DFT results

Compound  Symmetry  System  experiment  Theory  Result
Ba6Al4(B6O13)(B6O14)(BO3)2  P-1  on the r2SCAN structure  -  r²SCAN with independent particles and HSE06's gap, where absorption reaches 1 per μm  calculated optical bandgap (Eg^opt) 7.39 eV
Fe3GaGe2  #191  -  -  r²SCAN  elastic modulus c11 263 GPa; elastic modulus c12 79.7 GPa; elastic modulus c13 51.7 GPa; elastic modulus c33 262 GPa; elastic modulus c44 55.5 GPa
ErPt2Si2(001) surface  #129  top layer Pt, then 2 Si  -  r²SCAN  electron work function 4.85 eV
pyrochlore-type In2O7Si2  -  T = 600 K  -  r²SCAN  phonon frequency below which 50% of the heat is carried for a grain size of 100 nm 241 cm⁻¹; phonon frequency below which 90% of the heat is carried for a grain size of 100 nm 614 cm⁻¹
NbS3  P21/c  -  NbS3 (distorted ZrSe3 type, P-1): density 4.143 g/cm³  r²SCAN+rVV10  distance to the convex hull 21 meV per atom; atomisation energy per atom 4.95 eV/atom; crystallographic density Dx 4.09 g/cc
LaFe2Si2  I4/mmm  -  -  r²SCAN  interband ε2 at 0.5 eV 40; interband ε2 at 0.75 eV 31; interband ε2 at 1 eV 29; interband ε2 at 1.25 eV 22; interband ε2 at 1.5 eV 19; interband ε2 at 2 eV 18
O5S2Ti2Y2  #139  -  -  r²SCAN  upper limit of the phonon spectrum 1027 cm⁻¹; highest LO phonon frequency at Γ 1027 cm⁻¹; first moment of the normalized phonon density of states 318 cm⁻¹; Debye temperature from the mean phonon frequency 610 K; max. phononic bandgap width 51 cm⁻¹; energy of zero-point lattice vibrations 59.1 meV per atom
Ti3Zn  #221  -  -  r²SCAN  lightness (L*) 79; CIELAB red-green coordinate a* 3; CIELAB yellow-blue coordinate b* 5; colour coordinate C* (CIELAB) 6